Li8TaO6 [P-1] / r2SCAN with independent particles and HSE06's gap / variation of the optical absorption onset with polarisation: 0.25 eV / high-frequency dielectric constant ε_∞ in the independent-particle approximation: 3.38 / photovoltaic efficiency limit for an absorber thickness of 30 nm: 3.0 % / absorption coefficient at 589 nm: 4.01 per μm
WMo2O6 [P-31m] / r2SCAN+U with independent particles and r2SCAN+U's gap / variation of the optical absorption onset with polarisation: 0.02 eV / high-frequency dielectric constant ε_∞ in the independent-particle approximation: 8.06 / absorption coefficient at 589 nm: 10.42 per μm / photovoltaic efficiency limit for an absorber thickness of 30 nm: 15.1 %
Na2NpSe3 [C2/m], gap: HSE06, wavelength: 248, thickness: 500 / r2SCAN+rVV10 with independent particles and HSE06's gap / variation of the optical absorption onset with polarisation: 0.12 eV / absorption coefficient at 248 nm: 53.35 per μm / photovoltaic efficiency limit for an absorber thickness of 500 nm: 15.0 % / high-frequency dielectric constant ε_∞ in the independent-particle approximation: 5.60
Zn4Sn2SeS3Cl8 [Pm] / r2SCAN+rVV10 with independent particles and HSE06's gap / variation of the optical absorption onset with polarisation: 0.92 eV / high-frequency dielectric constant ε_∞ in the independent-particle approximation: 4.47 / photovoltaic efficiency limit for an absorber thickness of 500 nm: 7.8 % / absorption coefficient at 589 nm: 0.12 per μm
Sb2AsS2 [C2/m] / r2SCAN with independent particles and HSE06's gap / variation of the optical absorption onset with polarisation: 0.76 eV / high-frequency dielectric constant ε_∞ in the independent-particle approximation: 17.28 / photovoltaic efficiency limit for an absorber thickness of 500 nm: 7.1 % / absorption coefficient at 589 nm: 20.32 per μm
Ba3Ta2O5N2 [Cmc21], gap: own, wavelength: 589, thickness: 500 / r2SCAN with independent particles and r2SCANh's gap / variation of the optical absorption onset with polarisation: 1.35 eV / absorption coefficient at 589 nm: 0.00 per μm / photovoltaic efficiency limit for an absorber thickness of 500 nm: 11.9 % / high-frequency dielectric constant ε_∞ in the independent-particle approximation: 5.31